Computed values

Crystal & Space group & Method & Result \\
\hline
CaC2-type yttrium dicarbide & - & DFT-r2SCAN & unit cell volume 83.57 Å³; number of formula units Z 2 \\
CuTiO3 & P4/nmm & r²SCAN+rVV10 & unit-cell volume 120.0 Å³; number of atoms in the cell 10 \\
PdIn2 & Fm-3m, cubic & DFT-r2SCAN & cell volume V 261.4 Å³; number of formula units Z 4 \\
CdTiO3 & P63/mmc & HSEsol & cell volume V 119.5 Å³; number of formula units Z 2 \\
Sr7Sn10As12 & P2/m & r²SCAN+rVV10 & volume of the unit cell (Z = 1) 812.3 Å³ \\
NaLaHf2O6 & Fm-3m, cubic & r²SCAN+rVV10 & volume of the conventional unit cell (Z = 4) 543.6 Å³ \\
TiTa2NbC4 & Cmmm, orthorhombic & MACE-MPA-0 (machine-learned potential) & conventional cell volume 175.7 Å³; number of atoms in the cell 16 \\
Ge3Si & Cm, monoclinic & PET-MAD-S 1.6 (machine-learned potential) & volume of the conventional unit cell 531.4 Å³; number of formula units Z 6; volume per atom 22.14 Å³ \\
Yb2FeH6 & Fm-3m, cubic & DFT-r2SCAN & unit cell volume 319.0 Å³; number of atoms in the cell 36; volume per atom 8.860 Å³ \\
Pd7Al & Fm-3m, cubic & r²SCAN+D3(BJ)-ATM & volume of the conventional unit cell (Z = 4) 466.6 Å³ \\
KTaN2 & Pna21, orthorhombic & DFT-r2SCAN & conventional cell volume (16 atoms) 296.3 Å³ \\
Mg4Ti3O10 & I41/a, tetragonal & DFT-HSE06 & cell volume V (136 atoms) 1499 Å³; volume per atom 11.02 Å³ \\
HfRhSi & Pnma, orthorhombic & DFT-r2SCAN & conventional cell volume 187.4 Å³; number of formula units Z 4; volume per atom 15.62 Å³ \\
ZnIn4P4Te & R3m, rhombohedral & SevenNet-0 (machine-learned potential) & volume of the conventional unit cell (hexagonal axes, Z = 3) 811.3 Å³ \\
Sr2Ru2NiIrAs4 & C222 & DFT-HSE06 & volume of the unit cell 388.5 Å³; number of formula units Z 2 \\
Cu2Cd2Zn5GeS10 & C2 & r²SCAN+rVV10 & unit cell volume (80 atoms) 1595 Å³ \\